DFT results

At the r2SCAN level, SrRh2(P2O7)2 (space group P-1) shows a volume of 12.0 Å³/atom.